First-principles data

With r2SCAN meta-GGA, we obtain for MgZn5Se2Te4 (P3m1) (remark: without LO-TO splitting) a highest-frequency Γ mode without LO–TO splitting of 278 cm^-1.